{"formula": "Al3 Sc12 Zn1", "sg": "P4/mmm", "xc": "r²SCAN", "interstitial electron count per f.u.": 1.71}
{"formula": "Sc3AsN", "sg": "Cmcm", "xc": "r²SCAN", "interstitial electron count per f.u.": 0.25}
{"formula": "Ir1 Mg13", "sg": "C2/m", "xc": "r²SCAN", "interstitial electron count per f.u.": 0.81}
{"formula": "Mg6 Si3 Sr2", "sg": "P-62m", "xc": "r²SCAN", "interstitial electron count per f.u.": 1.38}
{"formula": "In4 Sr9", "sg": "I4/m", "xc": "r²SCAN", "interstitial electron count per f.u.": 0.39}